First-principles data

Co<sub>2</sub>Ca<sub>2</sub>Si (C2/c, no. 15), no spin by r2SCAN → density ρ 4.17 g/cm³, cohesive energy 3.73 eV atom⁻¹, electronic density of states at the Fermi level N(E<sub>F</sub>) 0.69 per eV per atom
AlSrSi (P-6m2, no. 187) by r2SCAN+rVV10 → calculated band gap 0.0 eV [measured: AlSrSi (phase not stated): band gap 0 eV (a metal, no gap)]
InLiSe<sub>2</sub> (R-3m, no. 166) by DD-r2SCANH with spin-orbit coupling → DD-r²SCANH direct–fundamental gap difference E<sub>g</sub>,dir − E<sub>g</sub> 0.18 eV
TlBSe<sub>3</sub> (Cc, no. 9) by r2SCAN+rVV10 → static dielectric constant κ 20
KLiTe (P4/nmm), at 2 GPa by r2SCANh → calculated band gap 4.1 eV
Sn<sub>2</sub>Al<sub>3</sub>Zn<sub>3</sub>Li<sub>12</sub> (R3m, no. 160) by r2SCAN → flat-surface absorptance averaged over the solar spectrum 42 %, Q<sub>LSP</sub> (−ε′/ε″) at 800 nm 1.09, optical reflectance for 800 nm light 70 %, daylight transmittance at a film thickness of 10 nm 48 %, ΔR between polarizations at 800 nm 4 points, ω<sub>p</sub>,mid/ω<sub>p</sub>,max (principal values) 1
PbIrO3 (Fd-3m) by PBE → density ρ 10.70 g/cm³, energy relative to competing phases 49 meV atom⁻¹, cohesive energy 4.82 eV atom⁻¹, electronic density of states at the Fermi level N(E<sub>F</sub>) 0.60 per eV per atom
Zr<sub>2</sub>CaN<sub>3</sub> (Immm, no. 71) by PBEsol → 300 K nanowire resistivity for a square cross section 8 nm on a side 33.7 μΩ·cm
AlOsO4 (Cmmm) by r2SCAN → volume per atom 10 Å³/atom
AlZn<sub>2</sub>Li<sub>5</sub> (P2<sub>1</sub>/m, no. 11) by PBE → density ρ 2.54 g/cm³, energy relative to competing phases 5 meV atom⁻¹, cohesive energy 1.89 eV atom⁻¹, electronic density of states at the Fermi level N(E<sub>F</sub>) 0.31 per eV per atom
Co<sub>8</sub>Nb<sub>3</sub>Hf (R3m, no. 160) by r2SCAN → magnetization M 1.0 μ_B/atom
chalcopyrite AlCuTe<sub>2</sub> by r2SCAN+rVV10 → density ρ 5.30 g/cm³, energy relative to competing phases -33 meV atom⁻¹, cohesive energy 3.60 eV atom⁻¹ [measured: density 5.5 g/cm³ (chalcopyrite)]